r2SCAN gives Mg<sub>5</sub>Rh<sub>6</sub>Sb [Immm, No. 71] an interband ε2 (0.5 eV) of 40, an interband ε2 (0.75 eV) of 32, an interband ε2 (1 eV) of 23, an interband ε2 (1.25 eV) of 18, an interband ε2 (1.5 eV) of 19 and an interband ε2 (2 eV) of 17.

PBEsol gives LiSc<sub>2</sub>NbO<sub>6</sub> [R3, No. 146] an elastic constant C33 of 159.2 GPa, an elastic constant C44 of 55.60 GPa, a Poisson's ratio (Hill average) of 0.264, a longitudinal speed of sound in a polycrystal of 6.830 km/s, a transverse speed of sound in a polycrystal of 3.866 km/s and an elastic Debye temperature of 569.0 K.